First-principles data

compound & space group & system & functional & remark & result \\
\hline
Ti$_2$Fe$_3$Pt$_4$(001) surface & C2/m & 15.3 Å film & DFT-HSE06 & - & mean density of states in a window of roughly ±0.2 eV centred on E$_F$ 0.379 states/eV per atom; near-E$_F$ spin polarization -3.60 %; maximum site-projected spin moment 3.517 Bohr magnetons \\
CrFe5Ni6 & C2/m & (100) surface, 6.1 Å film & BEEF-vdW & doubtful & mean density of states in a window of roughly ±0.2 eV centred on E$_F$ 0.950 states/eV per atom; near-E$_F$ spin polarization -51.50 %; maximum site-projected spin moment 2.721 Bohr magnetons \\
CdSnSSe & Pmm2 & at 2 GPa & rVV10 & - & mean density of states in a window of roughly ±0.2 eV centred on E$_F$ 0.238 states/eV per atom \\
D022 NbGa$_3$ & - & -0.8% uniaxial strain along [001] & PBEsol+SOC & - & mean density of states in a window of roughly ±0.2 eV centred on E$_F$ 0.156 states/eV per atom; Fermi-surface average of v$_F$ 3.344 10⁵ m/s \\
TaPd$_3$Rh$_5$ & Imm2 & - & DFT-PBEsol & - & mean density of states in a window of roughly ±0.2 eV centred on E$_F$ 1.058 states/eV per atom \\
In$_8$SnPb & C2/m & -1.6% biaxial strain in the (010) plane & vdW-DF & - & mean density of states in a window of roughly ±0.2 eV centred on E$_F$ 0.432 states/eV per atom \\
Sc$_3$RhNi$_2$Sn$_3$(10-10) surface & P-62m & 6.3 Å film & BEEF-vdW & - & mean density of states in a window of roughly ±0.2 eV centred on E$_F$ 0.759 states/eV per atom \\
KCu4S3 & P4/mmm & - & optB88-vdW & doubtful: the average over energy may be far from the value at the Fermi level itself, and can even change the other way & mean density of states in a window of roughly ±0.2 eV centred on E$_F$ 0.506 states/eV per atom \\
BaMn$_2$Sn$_2$ & I4/mmm & +0.75% shear strain between [100] and [001] & HISS & - & mean density of states in a window of roughly ±0.2 eV centred on E$_F$ 0.109 states/eV per atom; maximum site-projected spin moment 4.649 Bohr magnetons; ΔE vs. the undeformed cell 0.188 meV atom⁻¹; shear stress σ$_s$ 0.293 GPa \\
Nb8Ni & I4/mmm & - & DFT-r2SCAN & - & mean density of states in a window of roughly ±0.2 eV centred on E$_F$ 0.940 states/eV per atom \\
Ta$_3$Ru & P4/mmm & +0.75% biaxial strain in the (001) plane & DFT-r2SCAN & - & mean density of states in a window of roughly ±0.2 eV centred on E$_F$ 0.378 states/eV per atom; Fermi-surface average of v$_F$ 6.166 10⁵ m/s; ΔE vs. the undeformed cell 2.231 meV atom⁻¹; average in-plane normal stress (+ tensile, − compressive) 2.998 GPa \\
MnPtSi$_2$ & P2$_1$ & no spin & BEEF-vdW & - & mean density of states in a window of roughly ±0.2 eV centred on E$_F$ 0.855 states/eV per atom \\